Computed values

Q: What does HSE give for the (100) surface plane of MoRu4Al3 (I4/mmm) (6.4 Å thick film)?
A: The vacuum work function is 4.81 eV.

Q: What does HSE give for W substituting for Fe in FeIr3 (P4/mmm) (1 in 8) (remark: doubtful)?
A: The substitution energy is -1.88 eV.

Task: estimate the r²SCAN result for Sc10Sn3As3 (P-62m).
Answer: distance between the nearest scandium and arsenic atoms 2.75 Å, distance between the nearest scandium and tin atoms 2.81 Å and Sc–Sc nearest-neighbor distance 2.84 Å

Task: estimate the r²SCAN result for the (112) surface of In2S3 (I41/amd) (ending in half a plane of InS2 over InS2 and S, from the bulk band edges).
Answer: CBM depth below vacuum 5.18 eV

Q: What does r²SCAN give for LaAgO2 (R-3m)?
A: The modulus of elasticity in shear is 23.1 GPa, the Young's modulus E is 64.4 GPa, the transverse contraction ratio is 0.39, the density ρ is 5.95 g/cm^3, the bulk modulus −V(∂P/∂V) is 98.3 GPa and the universal anisotropy factor A_U is 5.2.

Q: What does r²SCAN+rVV10 give for glassy Si0.83Zn0.17O1.83 (remark: a learned potential made the glass; the cells have voids)?
A: The mean Born effective charge (BEC) on oxygen atoms is -1.62 e, the mean Born effective charge (BEC) on silicon atoms is 3.20 e and the mean Born effective charge (BEC) on zinc atoms is 1.90 e.

Task: estimate the r²SCAN result for the (0001) surface plane of Li3TmNi8 (R3m) (spin-paired calculation).
Answer: E_surf 1.64 J/m²

Q: What does DFT-LDA give for Ba2HfZrSb4 (P2/m)?
A: The density of states within about 0.2 eV of the Fermi energy is 0.222 states/eV per atom.

Task: estimate the r²SCAN result for La3Pd4Ag2 (C2/m).
Answer: n(La 5d) per atom summed over filled states 2.0, centroid of the occupied La 5d PDOS (E_F = 0) -2.38 eV, n(La 4f) per atom summed over filled states 0.2, centroid of the occupied La 4f PDOS (E_F = 0) -2.27 eV, n(Pd 4d) per atom summed over filled states 9.3 and centroid of the occupied Pd 4d PDOS (E_F = 0) -2.98 eV

Task: estimate the r²SCAN result for the (0001) surface plane of ErPtIn (P-62m) (outermost layer Pt2In3, subsurface Er3Pt).
Answer: vacuum work function 4.10 eV

Task: estimate the WC result for YLuAu6 (Pmm2).
Answer: density of states within about 0.4 eV of the Fermi energy 0.353 states/eV per atom and alloy formation enthalpy from the Pmmn parent compounds YAu3 and LuAu3 1.135 meV/atom

Q: What does r²SCAN give for K3TaTe4 (I-43m)?
A: The density ρ is 4.250 g/cm^3, the ⟨d_NN⟩ is 2.957 Å, the a-axis length is 8.581 Å and the mean distance d_avg of the 4 nearest atoms from the Ta site is 2.627 Å.

Q: What does r²SCAN give for ordered Ca3As1.5P0.5 (Cm) (remark: doubtful: it includes the strain energy of another functional's geometry)?
A: The E_form is -1.34 eV/atom.

Task: estimate the r²SCAN+rVV10 result for a NiS(02-21)/cubic ZnS(110) junction.
Answer: shortest distance across the interface 2.30 Å and interface dipole potential 0.02 eV

Q: What does r²SCAN give for SmRh4B4 (P42/nmc)?
A: The modulus of elasticity in shear is 103 GPa, the Young's modulus E is 271 GPa, the transverse contraction ratio is 0.31, the density ρ is 9.49 g/cm^3, the bulk modulus −V(∂P/∂V) is 240 GPa and the universal anisotropy factor A_U is 0.42.

Q: What does r²SCAN give for stannite Cu2HgGeTe4 (I-42m)?
A: The phonon MFP at 50% of cumulative κ_L at 300 K from the Boltzmann transport equation with r2SCAN is 91.4 nm and the fractional four-phonon contribution to the inverse lifetime of heat-carrying phonons at 300 K from Boltzmann transport theory at the r2SCAN level is 19.9 %.

Task: estimate the r²SCAN result for Y2Ta3Si4 (P21/c).
Answer: E_form -0.81 eV/atom

Q: What does r²SCAN+rVV10 give for Y6CoBr10 (P-1)?
A: The distance between the nearest yttrium and cobalt atoms is 2.51 Å and the distance between the nearest yttrium and bromine atoms is 2.78 Å.

Task: estimate the HSE result for C10H15CaNO9P2 (P-1).
Answer: calculated band-gap energy 4.61 eV

Q: What does RPA@r²SCAN give for Sn2SiTeSe2S (Cm)?
A: The E_form is -0.39 eV/atom.

Task: estimate the r²SCAN+rVV10 result for Cu2ZnSnTe2Se2 (C2) (remark: may be too low, without LO-TO splitting).
Answer: ω_max 230 cm⁻¹

Task: estimate the r²SCAN result for W3Mn20C6 (R-3m).
Answer: W 5d partial density of states at the Fermi level per eV per W atom 0.44, Mn 3d partial density of states at the Fermi level per eV per Mn atom 0.69 and C 2p partial density of states at the Fermi level per eV per C atom 0.11

Task: estimate the r²SCAN result for Hf6SnC (R-3).
Answer: volume-specific absorption cross-section σ_abs/V of a small sphere in H₂O (400–700 nm) 13 μm²/μm³ and volume-specific absorption cross-section σ_abs/V of a small sphere in H₂O (700–1350 nm) 5.1 μm²/μm³

Task: estimate the r²SCAN+rVV10 result for a Zr5Si3(10-10)/CdTe(110) junction.
Answer: shortest distance across the interface 2.86 Å and interface dipole potential -0.80 eV

Q: What does DD-r²SCANH give for C8H6Se2 (P21/c)?
A: The calculated direct gap E_g,dir is 4.471 eV.

Task: estimate the r²SCAN+rVV10 result for Bi2Te3 (R3m) (at T = 300 K).
Answer: cubic-to-harmonic force ratio in percent at classical thermal displacements 21, four-phonon scattering as a percentage of all scattering of heat-carrying phonons 8 and percentage of κ_lat carried by phonon coherences 3

Task: estimate the r²SCAN result for FeAlGe (P4/nmm).
Answer: E_form -0.10 eV/atom

Q: What does r²SCAN+rVV10 give for CsSnI3 (Pnma)?
A: The electron m* (∥ b) is 0.12 mₑ, the electron mass parallel to the c-axis is 0.48 mₑ and the conduction-band effective mass along a is 0.55 mₑ.

Q: What does r²SCAN give for the (111) surface plane of In2GeSe (P-4m2)?
A: The E_surf is 0.62 J/m².

Task: estimate the r²SCAN and HSE06 result for BaLaCuO2(BO3) (P4bm).
Answer: static dielectric constant ε_0 16.2

Task: estimate the r²SCAN+rVV10 with HSE06 band edges result for a H_i center in CsCdBr3 (P63/mmc).
Answer: spectral width of the emission at T = 300 K (h⁺ capture, initial q = -1) 0.65 eV

Task: estimate the DFT-LDA result for LuAgSeTe (R-3m) (remark: doubtful: it includes the strain energy of another functional's geometry).
Answer: E_form -0.92 eV/atom